At the PET-OMat-S (machine-learned potential) level, Pr2O2Te (I4/mmm) shows a unit cell volume (10 atoms) of 219.9 Å³.

According to DFT-r2SCAN, Sc7Ge2B10Bi (P3m1) has a unit cell volume (Z = 1) of 259.0 Å³ and a volume per atom of 12.95 Å³.

According to DFT-r2SCAN, the Ni-Rh compound NiRh4 (#166) has a unit cell volume (hexagonal axes) of 198.3 Å³, a number of formula units Z of 3 and a volume per atom of 13.22 Å³.

According to DFT-r2SCAN, Ta2Nb3 (Fmmm) has a unit cell volume of 360.9 Å³, a number of formula units Z of 4 and a volume per atom of 18.05 Å³.

According to DFT-PBEsol, the Zr-Be-Ga compound ZrBeGa (#187) has a unit cell volume (Z = 1) of 44.97 Å³.

At the WC level, Ba2LaVO6 (barium lanthanum vanadium oxide) (#12) shows a unit cell volume (20 atoms) of 299.2 Å³ and a volume per atom of 14.96 Å³.

According to r²SCAN+rVV10, PbPoF6 (#225) has a unit cell volume of 766.1 Å³, a number of atoms in the cell of 32 and a volume per atom of 23.94 Å³.

According to PET-OMat-S (machine-learned potential), the Ir-Pt compound IrPt (#123) has a unit cell volume (2 atoms) of 30.06 Å³ and a volume per atom of 15.03 Å³.

According to DFT-r2SCAN, Ca3Y6Cu5Si5 (calcium yttrium copper silicide) (#160) has a unit cell volume (hexagonal axes, 57 atoms) of 1376 Å³.

At the DFT-HSE06 level, MgCd2HgSSe3 (Pm) shows a unit cell volume of 220.1 Å³, a number of formula units Z of 1 and a volume per atom of 27.51 Å³.

At the DFT-r2SCAN level, InScAlN3 (C2/m) shows a unit cell volume of 258.9 Å³ and a number of atoms in the cell of 24.

At the r²SCAN+U level, AuCrO2 (gold chromium oxide) (#166) shows a unit cell volume (hexagonal axes, Z = 3) of 144.7 Å³.